With SOGGA, we obtain for Ta3Mn7FeAl in P3m1 a cell volume (Z = 1) of 147.8 Å³ and a volume per atom of 12.31 Å³. Calculations on CuIn2AsTe2 in I-4m2, No. 119 with PBEsol yield a conventional cell volume (Z = 2) of 350.2 Å³. Calculations on Rb2CdP2O7 in P21/c, No. 14 with r2SCAN+rVV10 yield a unit-cell volume (48 atoms) of 815.0 Å³ and a volume per atom of 16.98 Å³. Calculations on NbW2Ge3Si3 in I4mm, No. 107 with PBEsol yield a volume of the unit cell of 259.8 Å³ and a number of atoms in the cell of 18. With PBEsol, we obtain for Mn5Co in P-62m, No. 189 a unit cell volume (6 atoms) of 61.22 Å³ and a volume per atom of 10.20 Å³. Calculations on TiNiAgAl in F-43m, No. 216 with HSE12s yield a volume of the conventional unit cell of 229.9 Å³ and a number of formula units Z of 4. Calculations on Ti2CuAl in I4/mmm, No. 139 with PET-MAD-S 1.6 (machine-learned potential) yield a cell volume V of 118.8 Å³ and a number of formula units Z of 2. Calculations on vacancy-ordered double perovskite Cs2PtCl6 in Fm-3m with MACE-MPA-0 (machine-learned potential) yield a volume of the unit cell of 1224 Å³ and a number of formula units Z of 4.